DFT results

orthorhombic Ta₈Pt [Fmmm] was studied in r²SCAN+SOC, where its volume of the unit cell (Z = 4) equals 632.3 Å³ and its volume per atom equals 17.56 Å³. rhombohedral Mg₂AsCl [R3m] was studied in PBEsol, where its volume of the unit cell (hexagonal axes) equals 311.3 Å³, its number of atoms in the cell equals 12 and its volume per atom equals 25.95 Å³. Within r2SCAN, orthorhombic Mg₂PbSnS₄ [Pmm2] is found to have a unit cell volume of 175.8 Å³ and a number of formula units Z of 1. Within SevenNet-l3i5 (machine-learned potential), Li3YAs2 [P-3m1] is found to have a unit cell volume (Z = 1) of 106.0 Å³.